Crystal & Symmetry & System & Theory & Result & experiment \\
\hline
monoclinic K$_{2}$GeO$_{2}$S & C2/m & - & r²SCAN & mass density 2.76 g/cm^3; energy relative to competing phases 34 meV per atom; energy of cohesion 3.99 eV atom⁻¹ & - \\
β-PbO & Pbcm & - & GGA-PBEsol & mass density 9.56 g/cm^3 & density = 9.6 g/cm³ (β, orthorhombic (massicot)) \\
AuCN & P6mm & - & r²SCAN & mass density 7.10 g/cm^3; energy relative to competing phases 364 meV per atom; energy of cohesion 4.90 eV atom⁻¹ & density = 7.12 g/cm³ (hexagonal) \\
Li3AgCr2O8 & P-4 & no spin & r²SCAN & mass density 3.21 g/cm^3; energy of cohesion 4.52 eV atom⁻¹ & - \\
TbFe2H2 & I-4 & - & GGA-PBE & mass density 8.20 g/cm^3; energy relative to competing phases 262 meV per atom; N(E$_{F}$) 0.68 per eV per atom & - \\
Sr5Cu2F12 & C222 & - & r²SCAN+rVV10 & mass density 4.57 g/cm^3; energy relative to competing phases 100 meV per atom; energy of cohesion 5.09 eV atom⁻¹ & - \\
Fe1 O6 Sn1 Sr2 & I4/m & - & r²SCAN+U & mass density 5.96 g/cm^3; energy relative to competing phases 52 meV per atom; N(E$_{F}$) 0.02 per eV per atom & - \\
orthorhombic CsVO$_{3}$ (cesium metavanadate) & Pbcm & - & r²SCAN+rVV10 & mass density 4.13 g/cm^3; energy relative to competing phases -22 meV per atom; energy of cohesion 5.44 eV atom⁻¹ & - \\